Calculated properties

Ta3Zr2ScC6 (#12) by r2SCAN meta-GGA => conventional cell volume 285.1 Å³, number of formula units Z 2
InMg5 (#189) by DFT (PBE) => conventional cell volume (Z = 1) 137.8 Å³, volume per atom 22.96 Å³
CdCaBr4 (#10) by PBE+D3(BJ) => conventional cell volume (6 atoms) 182.6 Å³
Fe4Na5O9 (#44) by r2SCAN+U => conventional cell volume (36 atoms) 499.3 Å³
GaAgSiTe4 (#82) by r2SCAN+rVV10 => conventional cell volume 423.2 Å³, number of atoms in the cell 14
C6F8 (#14) by r2SCAN+D4 => conventional cell volume (Z = 4) 691.0 Å³
Pb2La (#141) by MACE-MPA-0 (machine-learned potential) => conventional cell volume (Z = 4) 408.7 Å³, volume per atom 34.06 Å³
Ni2V4B (#227) by DFT (PBE) => conventional cell volume (112 atoms) 1338 Å³, volume per atom 11.95 Å³
4H-SnS2 (P63mc) by DFT-LDA => conventional cell volume 131.2 Å³, number of formula units Z 2, volume per atom 21.86 Å³
GaCuSSe (#39) by PET-OMAD-S (machine-learned potential) => conventional cell volume 637.2 Å³, number of atoms in the cell 32, volume per atom 19.91 Å³
In8AuCuMn2 (#89) by MACE-MPA-0 (machine-learned potential) => conventional cell volume 257.3 Å³, number of atoms in the cell 12, volume per atom 21.44 Å³
InLi3Se2Cl2 (#115) by r2SCAN+rVV10 => conventional cell volume (Z = 1) 183.3 Å³
12R-Cs2NaFeF6 (R-3m) by DFT (PBE) => conventional cell volume (hexagonal axes) 1096 Å³, number of atoms in the cell 60, volume per atom 18.27 Å³
YNiSb (F-43m) by r2SCAN meta-GGA => conventional cell volume (12 atoms) 253.9 Å³
SnPt2SiS2 (#4) by r2SCAN meta-GGA => conventional cell volume 215.6 Å³, number of formula units Z 2, volume per atom 17.96 Å³
Cu2CoSnS4 (copper cobalt tin sulfide) (#42) by SevenNet-0 (machine-learned potential) => conventional cell volume (32 atoms) 629.0 Å³, volume per atom 19.66 Å³
AlTiSe (#129) by r2SCAN meta-GGA => conventional cell volume 105.0 Å³, number of atoms in the cell 6, volume per atom 17.51 Å³
SrSe2 (C2/c) by r2SCAN meta-GGA => conventional cell volume 353.0 Å³, number of formula units Z 4
Mg2TlLiCl6 (#15) by r2SCAN+rVV10 => conventional cell volume (Z = 4) 1098 Å³
LaCa3SbTe3 (#123) by r2SCAN meta-GGA => conventional cell volume (8 atoms) 267.8 Å³
PbGeSi14 (#111) by AM05 => conventional cell volume 341.8 Å³, number of atoms in the cell 16
HgCd4O5 (#87) by r2SCAN meta-GGA => conventional cell volume 269.1 Å³, number of formula units Z 2, volume per atom 13.46 Å³
Ga2CrO4 (#164) by r2SCAN+rVV10 => conventional cell volume (Z = 1) 79.35 Å³
Mg3BaO4 (#65) by DFT-LDA => conventional cell volume (Z = 2) 192.3 Å³
GaAgPtPd (#139) by HSE06 hybrid DFT => conventional cell volume (Z = 4) 246.3 Å³
KMo2N2F5 (I4/mmm) by r2SCAN+rVV10 => conventional cell volume (Z = 2) 268.2 Å³
Sn2HfS4Se2 (#8) by PET-OMAD-S+D3(BJ) (machine-learned potential) => conventional cell volume (18 atoms) 393.3 Å³, volume per atom 21.85 Å³
L12 Rh3Nb by r2SCAN meta-GGA => conventional cell volume 57.92 Å³, number of formula units Z 1
Sr2CuO2Cl2 (I4/mmm) by DFT-LDA => conventional cell volume (14 atoms) 229.2 Å³
Zn3V2O8 (Cmce) by r2SCAN meta-GGA => conventional cell volume (Z = 4) 575.6 Å³, volume per atom 11.07 Å³
Ag2GeS3 (#36) by r2SCAN+rVV10 => conventional cell volume 526.3 Å³, number of atoms in the cell 24, volume per atom 21.93 Å³
Cs3Rb2CuSb2 (R-3m) by DFT (PBEsol) => conventional cell volume (hexagonal axes, Z = 3) 967.9 Å³